Calculated properties

Pd2Al (C2/m)
functional: BEEF-vdW
unit cell volume (Z = 4): 181.1 Å³

Na2Ti2Ge2O (I4/mmm)
functional: r²SCAN
unit cell volume (Z = 2): 257.0 Å³

BaRh2B2 (I4/mmm)
functional: GGA-PBEsol
unit cell volume: 169.8 Å³
number of atoms in the cell: 10

CaYC4 (Cmmm)
functional: PET-MAD-S 1.6 (machine-learned potential)
unit cell volume (Z = 2): 177.2 Å³

K2RuO2F4 (C2/m)
functional: r²SCAN
unit cell volume: 262.4 Å³
number of atoms in the cell: 18

CsMoO2F3 (Imma)
functional: HSE
unit cell volume (Z = 4): 537.3 Å³

Ca3Au3SnAs2 (P-62m)
functional: r²SCAN
unit cell volume (9 atoms): 197.4 Å³

SrO2 (C2/c)
functional: DFT-LDA
unit cell volume (Z = 4): 169.7 Å³
volume per atom: 14.14 Å³

MgAg2I4 (I-42m)
functional: HSE
unit cell volume (Z = 2): 549.9 Å³

PNH3Cl3 (Pmn2_1)
functional: r2SCAN+D4
unit cell volume: 289.6 Å³
number of atoms in the cell: 16

Sn3GeSi2N8 (Pm)
functional: MACE-MPA-0+D3(BJ) (machine-learned potential)
unit cell volume: 191.2 Å³
number of formula units Z: 1
volume per atom: 13.66 Å³

Zr4Si3Sb5 (P-42m)
functional: r²SCAN
unit cell volume: 255.1 Å³
number of atoms in the cell: 12

Ti6NO (R-3)
functional: r²SCAN
unit cell volume (hexagonal axes): 328.3 Å³
number of formula units Z: 3
volume per atom: 13.68 Å³

Ta6Ru5Pt (Immm)
functional: r²SCAN
unit cell volume (24 atoms): 380.2 Å³
volume per atom: 15.84 Å³

SrNbS3 (Pm-3m)
functional: rSCAN
unit cell volume: 112.6 Å³
number of atoms in the cell: 5

CeVO3 (cerium(III) vanadium(III) oxide) (Pm-3m)
functional: TPSS
remark: doubtful
unit cell volume (Z = 1): 58.17 Å³
volume per atom: 11.63 Å³

PtNiAl2 (I-4m2)
functional: SevenNet-l3i5 (machine-learned potential)
unit cell volume (Z = 2): 107.5 Å³
volume per atom: 13.43 Å³

BiSbS3 (Immm)
functional: DFT-LDA
remark: doubtful: it relaxed to a cell whose proportions differ from the given one's by over 8%
unit cell volume (Z = 4): 471.6 Å³
volume per atom: 23.58 Å³

C8H6N2O2Se4 (P-1)
functional: PET-OMAD-S+D3(BJ) (machine-learned potential)
unit cell volume: 260.3 Å³
number of atoms in the cell: 22
volume per atom: 11.83 Å³

Co2NiGe2 (R3m)
functional: r²SCAN
unit cell volume (hexagonal axes): 176.4 Å³
number of atoms in the cell: 15

AgCuCdGeSe3S (P1)
functional: r²SCAN
unit cell volume (8 atoms): 190.1 Å³
volume per atom: 23.77 Å³

layered α-lithium aluminate
functional: PET-MAD-S 1.6 (machine-learned potential)
unit cell volume (hexagonal axes, 12 atoms): 95.40 Å³

CoRhAl5 (R3m)
functional: r²SCAN
unit cell volume (hexagonal axes, 21 atoms): 300.6 Å³

La4CuIn12 (Im-3m)
functional: r²SCAN
unit cell volume (34 atoms): 883.3 Å³